Computed values

| Crystal | Space group | Case | Method | Remark | Result | experiment |
|---|---|---|---|---|---|---|
| trigonal FeO₆SrTe | P3̄1c | - | r2SCAN+U | - | hole mass (in the ab plane) 3.4 m_e; hole mass (along c) 5.1 m_e | - |
| monoclinic Br₂Cs₂I₄Ta | C2/m | - | r2SCAN+rVV10 | - | volume 40 Å³ per atom | - |
| Nb2W3Mo3 | Immm | - | r²SCAN | - | elastic constant (C44) 102 GPa; elastic constant (C55) 98.9 GPa; elastic constant (C66) 150 GPa | - |
| monoclinic HfO₈SrV₂ | C2/m | n-type conduction | HSE06 + spin-orbit coupling | - | highest power factor over relaxation time (300 K) 5.8 ×10¹⁰ W/(m K² s); highest power factor over relaxation time (600 K) 13 ×10¹⁰ W/(m K² s); highest power factor over relaxation time (900 K) 18 ×10¹⁰ W/(m K² s) | - |
| trigonal NTaTi | P3m1 | - | r²SCAN | - | interband ε2 (3 eV) 15; interband ε2 (5 eV) 9.6 | - |
| ZnTe–Zn₀.₈₁₂₅Cd₀.₁₈₇₅Te heterointerface, (001) orientation, at the in-plane lattice constant of ZnTe | - | - | HSE06 + spin-orbit coupling | - | electron barrier from the first layer into the second -0.155 eV; hole barrier from the first layer into the second -0.040 eV; computed first layer's gap 1.989 eV; computed second layer's gap 1.794 eV | - |
| cubic Ba₂BiO₆Zn | Fm3̄m | - | r²SCAN | - | formation energy -1.9 eV per atom | - |
| monoclinic Hf₂K₃NaSe₆ | C2/m | - | r2SCAN+rVV10 | - | energy above hull 0.0 meV/atom; cohesive energy 4.37 eV/atom; density 5.08 g/cm³; formation energy with spin-orbit coupling -1.577 eV/atom | - |
| monoclinic C₄Cl₂Cs₂N₄Pt | C2/c | - | r²SCAN | - | hole mass (along c) 4.2 m_e; hole mass (along b) 10 m_e | - |
| hexagonal AcPt₃Zn₂ | P6/mmm | - | r²SCAN | - | reflectance (450 nm) 59 %; reflectance (550 nm) 57 %; reflectance (633 nm) 59 %; reflectance (650 nm) 61 % | - |
| hexagonal AuS₂Ta | P6₃/mmc | - | r²SCAN | metallic, and in good metals electrons carry most of the heat | bulk over shear modulus 2.34; longitudinal sound speed 4.41 km/s; transverse sound speed 2.30 km/s; mean sound speed 2.57 km/s; Debye temperature 289 K; minimum lattice thermal conductivity 0.71 W/(m K) | - |
| orthorhombic Ga₉Ho₃Pt₂ | Immm | - | r²SCAN | - | states at the Fermi level 0.27 per eV per atom | - |
| trigonal Ga₂Ge₂Te₅ | P3̄m1 | -0.5% biaxial strain in the (0001) plane | r2SCAN+rVV10 | - | volume 27 Å³ per atom | - |
| Be15Al4O21 | Cm | - | PBE0 | - | magnetic moment 0.0 μB per atom | - |
| (NH4)2SnCl6 | Fm-3m | - | r2SCAN+rVV10 | - | elastic constant (C11) 32.2 GPa; elastic constant (C12) 16.6 GPa; elastic constant (C44) 14.7 GPa | C11 21.7 GPa (cubic, single crystal, 292 K), C12 9.5 GPa (cubic, single crystal, 292 K), C44 10.6 GPa (cubic, single crystal, 292 K) |
| BaCe2Se3 | P-3m1 | - | r2SCAN+rVV10 | - | field gradient Vzz (Ba) -5.03 ×10²¹ V/m²; field gradient's asymmetry (Ba) 0.00; quadrupole coupling size (Ba) 28.7 MHz; highest NQR line (Ba) 14.4 MHz | - |